First-principles data

At the MACE-MPA-0 (machine-learned potential) level, Mo₂N₆NbZr₃ (space group No. 8) shows a unit cell volume (Z = 2) of 277.7 Å³. According to r2SCAN, Sc₃Si₂Zn₄ (space group No. 189) has a unit cell volume (Z = 1) of 147.7 Å³. According to r2SCAN, As₂CsNaPt (space group No. 63) has a unit cell volume of 551.5 Å³, a number of formula units Z of 4 and a volume per atom of 27.58 Å³. According to HSE06, AlCa₂O₆Ta (space group No. 14) has a unit cell volume of 221.2 Å³, a number of atoms in the cell of 20 and a volume per atom of 11.06 Å³. According to PBEsol, Ti6Ga2C (space group Fm-3m) has a unit cell volume (Z = 4) of 531.6 Å³. At the MACE-MPA-0 (machine-learned potential) level, AlAs₄Ga₃InSb (space group No. 8) shows a unit cell volume of 520.3 Å³ and a number of formula units Z of 2. According to r2SCAN, Ti3C2 MXene (space group P63/mmc) has a unit cell volume of 123.0 Å³ and a number of atoms in the cell of 10. At the PBE level, Hg₂SSe (space group No. 166) (remark: doubtful) shows a unit cell volume (hexagonal axes) of 276.7 Å³ and a number of formula units Z of 3.